{"compound": "rhombohedral H1 Nb1 Se2", "space_group": "No. 160", "method": "HSE06+D3", "volume of the conventional unit cell (hexagonal axes) [Å³]": 198.9, "number of formula units Z": 3}
{"compound": "monoclinic Ag3 Au2 Mg2 Pd5", "space_group": "No. 8", "method": "WC", "cell volume (24 atoms) [Å³]": 380.5}
{"compound": "tetragonal Ag2 Cu1 Sb1 Se4", "space_group": "No. 121", "method": "r²SCAN", "unit cell volume (Z = 2) [Å³]": 412.4, "volume per atom [Å³]": 25.77}
{"compound": "TiSnGe2O8", "space_group": "Immm", "method": "r²SCAN", "cell volume (24 atoms) [Å³]": 248.0}